crystal, symmetry, functional, result
ScAlO3, R-3, PET-OMat-S (machine-learned potential), unit cell volume (hexagonal axes) 309.0 Å³; number of formula units Z 6
MgNb5Sb2, "P-4m2, #115", r2SCAN+rVV10, unit cell volume (Z = 1) 148.5 Å³
Bi3Mn2FeO9, C2/m, PBE+U, unit cell volume (Z = 4) 760.8 Å³
HgAs2O6, "P-31m, #162", r2SCANh, unit cell volume 102.2 Å³; number of formula units Z 1
CuTa2S4, "P3m1, #156", r2SCAN+D4, unit cell volume (Z = 1) 124.0 Å³
Sn2GePb, "P3m1, #156", PET-OMAD-S (machine-learned potential), unit cell volume 133.0 Å³; number of formula units Z 1
Ta8Ru3Zn, P4/mmm, r2SCAN, unit cell volume (12 atoms) 197.9 Å³; volume per atom 16.49 Å³
ScCuSe2, R-3m, HSE06, "unit cell volume (hexagonal axes, Z = 3) 304.1 Å³; volume per atom 25.34 Å³"
La2Rh4NiPtB2, "I4/mmm, #139", r2SCAN, unit cell volume (20 atoms) 306.8 Å³
hafnium monosilicide (HfSi), "Cmcm, #63", PBE, unit cell volume (Z = 4) 160.7 Å³
K2Ca2BiAs, "P4mm, #99", LDA, unit cell volume 206.8 Å³; number of atoms in the cell 6
HfTi3Os4, "Im-3m, #229", r2SCAN, unit cell volume (16 atoms) 244.3 Å³
CuAuSn, "I4/mmm, #139", r2SCAN+SOC, unit cell volume (12 atoms) 215.7 Å³
ScAgF4, "P21/c, #14", PET-MAD-S 1.6 (machine-learned potential), unit cell volume 172.7 Å³; number of formula units Z 2; volume per atom 14.40 Å³
CdZn2Ga4Ge3N10, P21, HSE06, unit cell volume 467.6 Å³; number of formula units Z 2
Ag2ZnTiS4, "I-4, #82", SevenNet-0 (machine-learned potential), unit cell volume (16 atoms) 358.0 Å³
rock-salt indium(III) nitride, "Fm-3m, #225", LAK, unit cell volume (Z = 4) 104.2 Å³
ScMn3B2, "P6/mmm, #191", r2SCAN, unit cell volume (6 atoms) 68.46 Å³
AuS, P63/mmc, LDA, unit cell volume 72.44 Å³; number of atoms in the cell 4; volume per atom 18.11 Å³
YNiGe, "P63/mmc, #194", MS-B86bl, unit cell volume 109.7 Å³; number of atoms in the cell 6; volume per atom 18.28 Å³
Ni3Cu, I4/mmm, PBE, unit cell volume (8 atoms) 88.96 Å³
Sn7S2Se2Te3, "C2/m, #12", r2SCAN, unit cell volume (28 atoms) 804.1 Å³; volume per atom 28.72 Å³
PbMgSiTe4, "I-4, #82", r2SCAN+rVV10, unit cell volume (14 atoms) 451.8 Å³; volume per atom 32.27 Å³
Pt2AlO4, "Fd-3m, #227", r2SCAN, unit cell volume 646.7 Å³; number of atoms in the cell 56